Computed values

Calculations on cubic ThGe (thorium germanide) [Fm-3m, #225] with r2SCAN yield a resistivity ρ at 300 K of 37 μΩ cm.
With r2SCAN+rVV10, we obtain for triclinic Hf₃Ba₃GeS₁₀ [P-1, #2] an E_f of -1.9 eV atom⁻¹.
Calculations on tetragonal KAlSi (potassium aluminum silicide) [P4/nmm, #129] with r2SCAN yield a net spin moment of 0.0 μ_B/atom.
With r2SCAN, we obtain for tetragonal EuMoO₄ (europium molybdenum oxide) [I4₁/a, #88] a V/N of 14 A^3/atom.